{"compound": "AlB2Sb3", "space_group": "Cmcm", "method": "rev-vdW-DF2", "cell volume V (Z = 4) [Å³]": 503.9}
{"compound": "InAgO", "space_group": "Cmme", "method": "PBEsol", "cell volume V [Å³]": 215.3, "number of atoms in the cell": 12, "volume per atom [Å³]": 17.94}
{"compound": "Bi2S2BrI", "space_group": "Pmm2", "method": "rev-vdW-DF2", "cell volume V [Å³]": 203.6, "number of formula units Z": 1}
{"compound": "SrC2", "space_group": "C2/m", "method": "r2SCAN", "cell volume V (12 atoms) [Å³]": 232.2}
{"compound": "BaHo2CuO5", "space_group": "Pnma", "method": "r2SCAN", "cell volume V (36 atoms) [Å³]": 484.6, "volume per atom [Å³]": 13.46}
{"compound": "MoGaO3", "space_group": "C2/c", "method": "PBEsol", "remark": "not the ground state", "cell volume V (Z = 8) [Å³]": 512.8}
{"compound": "Cu2GaAsSe4", "space_group": "I-42m", "method": "PBEsol", "cell volume V (Z = 2) [Å³]": 361.7}
{"compound": "ZrTiSi", "space_group": "Fmmm", "method": "r2SCAN", "cell volume V [Å³]": 416.6, "number of atoms in the cell": 24, "volume per atom [Å³]": 17.36}
{"compound": "SrGeCl4", "space_group": "Pmn2_1", "method": "r2SCAN+rVV10", "cell volume V (12 atoms) [Å³]": 294.0}
{"compound": "VAs2O6", "space_group": "P-31m", "method": "r2SCAN+U", "cell volume V (9 atoms) [Å³]": 91.53}
{"compound": "PdMn3B2", "space_group": "Fmm2", "method": "HSE06", "cell volume V (Z = 4) [Å³]": 276.7}
{"compound": "LaYNb2O8", "space_group": "I-4", "method": "AM05", "cell volume V [Å³]": 313.4, "number of atoms in the cell": 24}